DFT results

PdNb2Te6 [C2/m] | r2SCAN+rVV10 | formation enthalpy: -0.47 eV per atom
Al4AgNa2Si2 [P4/nmm] | r2SCAN | formation enthalpy: -0.10 eV per atom
CsAuHgTe2 [Cmme] | PBEsol | formation enthalpy: -0.43 eV per atom
Sr2PdCu [R3m] | MS0 | formation enthalpy: -0.34 eV per atom
AlGa2AsS3 [Cm] | r2SCAN | formation enthalpy: -0.83 eV per atom
β-VAg3O4 | r2SCAN | formation enthalpy: -1.23 eV per atom
Sn2IrEu [Cmcm] | r2SCAN | formation enthalpy: -0.66 eV per atom
HfSi4C5 [R3m] | MACE-MPA-0 (machine-learned potential) | formation enthalpy: -0.11 eV per atom
GaMn2B6 [R-3m] | PBEsol | formation enthalpy: 0.03 eV per atom
AuAsS [Pnma] | HSE06 (remark: doubtful: it includes the strain energy of another functional's geometry) | formation enthalpy: 0.04 eV per atom
AuCu [Pm-3m] | r2SCAN | formation enthalpy: -0.05 eV per atom [experiment: AuCu (phase not stated): formation enthalpy -4.46 kcal/mol (298.15 K)]
TaVPd2 [P4mm] | HSE06 | formation enthalpy: -0.37 eV per atom
CaBiRu2O7 [Fd-3m], randomly substituted solid solution | r2SCAN | formation enthalpy: -1.65 eV per atom
C14Cl10 [P-1] | r2SCAN+rVV10 | formation enthalpy: -0.01 eV per atom
AgRuBa2N [P4/mmm] | r2SCAN+rVV10 | formation enthalpy: -0.39 eV per atom
Sn3AlTa2 [Fmm2] | r2SCAN-L | formation enthalpy: 0.11 eV per atom
Pd0.75Rh0.25Te [P63/mmc], randomly substituted solid solution | r2SCAN | formation enthalpy: -0.35 eV per atom
PdScB [P-62m] | r2SCAN | formation enthalpy: -0.67 eV per atom
Mo2CaO4 [I41/amd] | LAK (remark: doubtful: it includes the strain energy of another functional's geometry) | formation enthalpy: -2.34 eV per atom
BiBa5I5 [C2/m] | r2SCAN+rVV10 | formation enthalpy: -1.71 eV per atom
Al2RuTi [P-6m2] | LDA | formation enthalpy: -0.36 eV per atom
CdGe6Te7 [R3m] | r2SCAN+rVV10 | formation enthalpy: -0.08 eV per atom
DyPm2Li3S6 [C2/m] | r2SCAN | formation enthalpy: -2.08 eV per atom
Ga3Cu4MgLa2 [P-4m2] | r2SCAN | formation enthalpy: -0.40 eV per atom